Calculated properties

compound, space group, theory, result, observed
PdF2, Immm, DFT-r2SCAN, theoretical density 5.44 g/cm³; formation energy with respect to competing phases 80 meV/atom; cohesion energy 3.29 eV atom⁻¹, "PdF2 (phase not stated): density 5.76 g/cm³, cohesive energy 3.46 eV per atom (heats of formation)"
LaMnRhGe2, I-4m2, DFT-r2SCAN, theoretical density 7.75 g/cm³; formation energy with respect to competing phases -3 meV/atom; cohesion energy 4.88 eV atom⁻¹; Fermi-level density of states 0.43 per eV per atom, -
CaBiO2Cl, P2_1/m, DFT-r2SCAN, theoretical density 5.31 g/cm³; formation energy with respect to competing phases -63 meV/atom; cohesion energy 4.50 eV atom⁻¹, -
PtCd3Zn, Cmme, DFT-r2SCAN, theoretical density 8.74 g/cm³; formation energy with respect to competing phases 26 meV/atom; cohesion energy 2.34 eV atom⁻¹; Fermi-level density of states 0.21 per eV per atom, -
Y2Ru2In, P4/mbm, DFT-r2SCAN, theoretical density 7.74 g/cm³; formation energy with respect to competing phases 58 meV/atom; cohesion energy 5.05 eV atom⁻¹; Fermi-level density of states 0.57 per eV per atom, -
Heusler Cu2MnIn, -, DFT-r2SCAN, theoretical density 8.39 g/cm³; cohesion energy 3.41 eV atom⁻¹; Fermi-level density of states 0.34 per eV per atom, density 8.24 g/cm³ (Heusler)
BaSeF, C2/m, r²SCAN+rVV10, theoretical density 5.40 g/cm³; formation energy with respect to competing phases -15 meV/atom; cohesion energy 4.89 eV atom⁻¹, -
(HNO3)2(Cl2), P2_1/c, r²SCAN+D4, theoretical density 1.95 g/cm³, -
NiSnSe, Pca2_1, DFT-PBE, theoretical density 7.47 g/cm³; formation energy with respect to competing phases 6 meV/atom; cohesion energy 3.85 eV atom⁻¹; Fermi-level density of states 0.21 per eV per atom, -
CsKMgPb, P4/nmm, DFT-r2SCAN, theoretical density 3.29 g/cm³; cohesion energy 1.71 eV atom⁻¹; Fermi-level density of states 0.69 per eV per atom, -
VS (vanadium monosulfide), P6_3/mmc, DFT-r2SCAN, theoretical density 4.40 g/cm³; formation energy with respect to competing phases -101 meV/atom; cohesion energy 5.13 eV atom⁻¹, "density 4.89 g/cm³ (hexagonal, theoretical density)"
TaAgCuAl, P4mm, DFT-PBEsol, theoretical density 10.54 g/cm³; mean nearest-neighbour (NN) spacing 2.632 angstrom; lattice parameter a 2.849 angstrom; lattice constant c 7.365 angstrom; average of the 12 shortest interatomic distances from the Ta site 2.857 angstrom, -